First-principles data

Task: estimate the r²SCAN result for B7 Mo1 Y3 in Cmcm.
Answer: mean Bader atomic volume of yttrium 13.8 Å^3, mean Bader atomic volume of molybdenum 13.4 Å^3 and mean Bader atomic volume of boron 11.0 Å^3

Task: estimate the r2SCAN+rVV10 result for C20H12MnN2O4 in C2/c.
Answer: electron effective mass m* 6.70 m₀